Sr2AsCl (R-3m), temperature: 300, mass of: Sr, mass: 40.1 | Boltzmann equation in r²SCAN+rVV10, with Sr's mass set to 40.1 | Tr(κ_ph)/3 at T = 300 K from the phonon Boltzmann equation at the r2SCAN level, with one atomic species assigned a different mass 1.93 W/m·K | largest principal value of the r2SCAN BTE lattice thermal conductivity tensor at 300 K with the mass of one element artificially altered 2.18 W/m·K | smallest principal component of the lattice thermal conductivity tensor at 300 K from the Boltzmann transport equation with r²SCAN and a modified mass for one element 1.43 W/m·K | κ_L,max/κ_L,min at 300 K (r²SCAN, BTE, mass of one element modified) 1.53 | r2SCAN BTE isotope-pure κ_ph at T = 300 K, averaged over directions, with one element assigned a different mass 1.94 W/m·K | average frequency-normalised phonon broadening at 300 K from Boltzmann transport in r2SCAN with a modified mass for one element 3.61 %
double perovskite Ba2O6WZn, temperature: 300, mass of: Zn, mass: 24.3 | Boltzmann equation in r²SCAN, with Zn's mass set to 24.3 | Tr(κ_ph)/3 at T = 300 K from the phonon Boltzmann equation at the r2SCAN level, with one atomic species assigned a different mass 5.08 W/m·K | largest principal value of the r2SCAN BTE lattice thermal conductivity tensor at 300 K with the mass of one element artificially altered 5.08 W/m·K | smallest principal component of the lattice thermal conductivity tensor at 300 K from the Boltzmann transport equation with r²SCAN and a modified mass for one element 5.08 W/m·K | κ_L,max/κ_L,min at 300 K (r²SCAN, BTE, mass of one element modified) 1.00 | r2SCAN BTE isotope-pure κ_ph at T = 300 K, averaged over directions, with one element assigned a different mass 5.10 W/m·K | average frequency-normalised phonon broadening at 300 K from Boltzmann transport in r2SCAN with a modified mass for one element 2.80 %
AlGeO3 (P-31m), temperature: 300, mass of: Al, mass: 115.0 | Boltzmann equation in r²SCAN, with Al's mass set to 115 | Tr(κ_ph)/3 at T = 300 K from the phonon Boltzmann equation at the r2SCAN level, with one atomic species assigned a different mass 37.90 W/m·K | largest principal value of the r2SCAN BTE lattice thermal conductivity tensor at 300 K with the mass of one element artificially altered 44.15 W/m·K | smallest principal component of the lattice thermal conductivity tensor at 300 K from the Boltzmann transport equation with r²SCAN and a modified mass for one element 25.41 W/m·K | κ_L,max/κ_L,min at 300 K (r²SCAN, BTE, mass of one element modified) 1.74 | r2SCAN BTE isotope-pure κ_ph at T = 300 K, averaged over directions, with one element assigned a different mass 38.34 W/m·K | average frequency-normalised phonon broadening at 300 K from Boltzmann transport in r2SCAN with a modified mass for one element 0.85 %
BaO5Ti2 (C2), temperature: 300, mass of: Ba, mass: 27.0 | Boltzmann equation in r²SCAN, with Ba's mass set to 27 | Tr(κ_ph)/3 at T = 300 K from the phonon Boltzmann equation at the r2SCAN level, with one atomic species assigned a different mass 3.57 W/m·K | largest principal value of the r2SCAN BTE lattice thermal conductivity tensor at 300 K with the mass of one element artificially altered 3.92 W/m·K | smallest principal component of the lattice thermal conductivity tensor at 300 K from the Boltzmann transport equation with r²SCAN and a modified mass for one element 3.03 W/m·K | κ_L,max/κ_L,min at 300 K (r²SCAN, BTE, mass of one element modified) 1.29 | r2SCAN BTE isotope-pure κ_ph at T = 300 K, averaged over directions, with one element assigned a different mass 3.58 W/m·K | average frequency-normalised phonon broadening at 300 K from Boltzmann transport in r2SCAN with a modified mass for one element 3.41 %
AsCd2P3Si2 (C2), temperature: 300, mass of: Cd, mass: 24.3 | Boltzmann equation in r²SCAN, with Cd's mass set to 24.3 | Tr(κ_ph)/3 at T = 300 K from the phonon Boltzmann equation at the r2SCAN level, with one atomic species assigned a different mass 17.70 W/m·K | largest principal value of the r2SCAN BTE lattice thermal conductivity tensor at 300 K with the mass of one element artificially altered 19.21 W/m·K | smallest principal component of the lattice thermal conductivity tensor at 300 K from the Boltzmann transport equation with r²SCAN and a modified mass for one element 16.76 W/m·K | κ_L,max/κ_L,min at 300 K (r²SCAN, BTE, mass of one element modified) 1.15 | r2SCAN BTE isotope-pure κ_ph at T = 300 K, averaged over directions, with one element assigned a different mass 17.82 W/m·K | average frequency-normalised phonon broadening at 300 K from Boltzmann transport in r2SCAN with a modified mass for one element 0.75 %